formula & symmetry & case & method & work function [eV] \\
\hline
hexagonal LaRhSn(10-10) surface & P-62m, hexagonal & La-terminated, with Rh beneath & r2SCAN & 2.67 \\
Y2IrGe6 & Cmce & (001) surface & r2SCAN & 4.81 \\
rhombohedral HfTi2C2(10-11) surface & R-3m, rhombohedral & terminated by a half layer of Hf, with Ti beneath & r2SCAN & 3.12 \\
orthorhombic MoB(130) surface & - & - & r2SCAN & 4.71 \\